When Bi₃Sb₃Se₄S₂ (P3m1) is calculated with r2SCAN+D3(BJ), the unit cell volume (Z = 1) is 336.0 Å³. We ran r2SCAN on Ba2Mg4AlSn3 (P-4m2) and found that its unit-cell volume (Z = 1) is 285.2 Å³. We ran r2SCAN on Ga₁₂PtY₄ (Im3̄m) and found that its conventional cell volume (34 atoms) is 630.0 Å³ and its volume per atom is 18.53 Å³. We ran PBEsol on TaSiC₂ (P6₃mc) and found that its cell volume is 97.37 Å³ and its number of formula units Z is 2. We ran Stillinger-Weber (force field) on Hg₃SeTe₂ (C222) and found that its cell volume is 355.6 Å³, its number of atoms in the cell is 12 and its volume per atom is 29.63 Å³. We ran LDA on double perovskite strontium aluminum tantalate (Fm3̄m) and found that its cell volume (40 atoms) is 456.9 Å³. When Zn₃Rh₄P (I4/mmm) is calculated with PET-MAD-S 1.6 (machine-learned potential), the unit-cell volume (16 atoms) is 208.6 Å³. We ran vdW-DF3-opt1 on W₄MoTa₃ (P4/mmm) and found that its volume of the conventional unit cell is 130.7 Å³ and its number of formula units Z is 1. We ran r2SCAN on As₂O₃ (diarsenic trioxide) (R3̄c) and found that its cell volume V (hexagonal axes) is 540.0 Å³ and its number of atoms in the cell is 30. We ran r2SCAN+rVV10 on Os₂Th₂I (P6₃/mmc) and found that its unit-cell volume (Z = 2) is 278.3 Å³ and its volume per atom is 27.83 Å³. When B3NP2 (P3m1) is calculated with PET-OMAD-S (machine-learned potential), the conventional cell volume (12 atoms) is 116.3 Å³. We ran PBEsol on Al2TeO6 (P-31m) and found that its unit cell volume (9 atoms) is 84.11 Å³. When demicheleite-(Br) (bismuth sulfide bromide) (Pnma) is calculated with PET-MAD-S 1.6+D3(BJ) (machine-learned potential), the unit cell volume is 330.2 Å³, the number of formula units Z is 4 and the volume per atom is 27.52 Å³. When Al₃CuLa (I4mm) is calculated with r2SCAN, the cell volume is 196.0 Å³, the number of atoms in the cell is 10 and the volume per atom is 19.60 Å³. We ran MS0 on TaRb₃S₂Se₂ (Fmm2) and found that its volume of the conventional unit cell is 1135 Å³ and its number of formula units Z is 4. We ran r2SCAN on CdAg₅ (C2/m) and found that its unit cell volume is 213.0 Å³ and its number of atoms in the cell is 12. We ran PBE+D3(BJ) on ordered WSe₁.₂₅Te₀.₇₅ (Cm) and found that its cell volume V (24 atoms) is 515.7 Å³. We ran vdW-DF2 on rhombohedral tetraboron carbide and found that its volume of the unit cell (hexagonal axes, Z = 9) is 340.2 Å³ and its volume per atom is 7.560 Å³. When AlScYN₃ (C2/m) is calculated with PBEsol, the cell volume (Z = 4) is 277.7 Å³ and the volume per atom is 11.57 Å³. When zinc-blende BP (F-43m) is calculated with SCAN, the volume of the unit cell (8 atoms) is 92.42 Å³. When AgPdYGe₂ (I4̄m2) is calculated with r2SCAN, the unit cell volume (Z = 2) is 187.8 Å³. We ran HSE06 on MnFeAuC (P2/m) (remark: doubtful) and found that its unit cell volume is 100.2 Å³, its number of formula units Z is 2 and its volume per atom is 12.52 Å³. When PbHgSe₂ (P4̄m2) is calculated with N12-SX, the cell volume V (4 atoms) is 138.6 Å³. We ran HSEsol on ordered Cd₀.₅Hg₀.₅Se (P4/mmm) and found that its volume of the unit cell (4 atoms) is 89.55 Å³.